Calculated properties

Formula & Space group & System & Method & Remark & Result \\
\hline
Ca-Mg-Pt-In compound Ca3Mg2Pt3In & Amm2 & - & DFT-r2SCAN & - & spectral position of the reflectivity minimum 420 nm; reflectance at the dip 38 % \\
YbO3H3 & R-3 & - & DFT-r2SCAN & - & electron effective mass mn* (density of states) 18 m_0; effective density of states in the conduction band at 300 K 1.9e+21 cm^-3; energy separation to the next conduction band of the same spin 0.05 eV; energy of the opposite-spin conduction band minimum above the CBM 3.64 eV; effective hole mass 6.3 m_0; DOS effective mass m*_DOS (holes) 5.7 m_0 \\
Ca-Mg-Sn compound CaMg5Sn6 & C2/m & - & DFT-r2SCAN & - & DOS at EF with SOC 0.26 per eV per atom \\
Mg-Pd-Ga compound Mg5Pd2Ga5 & C2/m & - & DFT-r2SCAN & - & intraband plasma frequency 5.60 eV; √⟨v_F²⟩ 8.95 ×10⁵ m/s; λ × ρ0 15.0 ×10⁻¹⁶ Ω m²; ωp,min 4.75 eV; largest principal plasma frequency 6.00 eV; product of bulk resistivity and mean free path (ρ0λ) along the optimal axis 13.1 ×10⁻¹⁶ Ω m² \\
La2CuFeO6 & C2/m & - & r2SCAN+U & - & electric field gradient Vzz at La -9.20 ×10²¹ V/m²; EFG asymmetry parameter η at the La site 0.74; magnitude of e²qQ/h at the La site 45.8 MHz; highest NQR transition frequency for La 9.24 MHz; electric field gradient Vzz at Cu 0.66 ×10²¹ V/m²; EFG asymmetry parameter η at the Cu site 0.25 \\
CrAg3O4F & P-43m & - & DFT-r2SCAN & - & Kurtz–Perry effective second-harmonic generation coefficient dKP 11.1 pm/V; max. d_SHG (all polarizations parallel) 15.1 pm/V; refractive index 2.346; Miller's rule coefficient Δ 0.121 pm/V \\
Bi2OF4 & C2/c & - & DFT-HSE06 & - & calculated direct gap Eg^dir 5.80 eV \\
SiAsS & P-1 & - & r2SCAN+rVV10 & - & elastic stiffness constant C24 3.9 GPa; elastic stiffness constant C25 -0.2 GPa; elastic stiffness constant C26 -0.6 GPa; elastic stiffness constant C34 0.0 GPa; elastic stiffness constant C35 3.1 GPa; elastic stiffness constant C36 0.3 GPa \\
Au-Al compound AuAl & P4/nmm & (110) face, 10.0 Å film & r2SCAN+SOC & - & near-Fermi-level density of states (DOS, window half-width ≈ 0.2 eV) 0.213 states/eV per atom \\
Ca2MgZn & Cmcm & - & DFT-r2SCAN & - & R at λ = 450 nm 64 %; R at λ = 550 nm 69 %; R at λ = 633 nm 73 %; R at λ = 650 nm 74 % \\
trigonal Rb2GeF6 & - & - & DFT-r2SCAN & - & hole eff. mass (ab plane) 18 m_0 \\
Na2HgIn2Cl6 (sodium mercury indium chloride) & C2/m & - & r2SCAN+rVV10 & - & 5d-projected electron count per Hg site in the occupied bands 10; centre of gravity of the occupied Hg 5d states with respect to the top of the valence band -4.06 eV; 5s-projected electron count per In site in the occupied bands 1.0; centre of gravity of the occupied In 5s states with respect to the top of the valence band -5.24 eV; 5p-projected electron count per In site in the occupied bands 1.5; 3p-projected electron count per Cl site in the occupied bands 5.5 \\
La2GeAs & Cmcm & - & r2SCAN+rVV10 & - & intraband plasma frequency 2.21 eV; √⟨v_F²⟩ 3.59 ×10⁵ m/s; λ × ρ0 36.9 ×10⁻¹⁶ Ω m²; ωp,min 1.81 eV; largest principal plasma frequency 2.80 eV; product of bulk resistivity and mean free path (ρ0λ) along the optimal axis 22.4 ×10⁻¹⁶ Ω m² \\
La4AuBr5 (lanthanum gold bromide) & C2/m & - & r2SCAN+rVV10 & - & dNN(La–Au) 2.94 Å; dNN(La–Br) 3.05 Å \\
Ti3GeO8 & C222 & oxygen monovacancy, site 4h at 0 0.3 0.5 & DD-RSH-CAM & further charges may be stable & trap level Et − Ev (2+/+) 4.26 eV \\
Rh2Sn3S3 (rhodium tin sulfide) & R-3 & (31-42) face & r2SCAN+rVV10 & - & specific surface energy 1.24 J/m^2 \\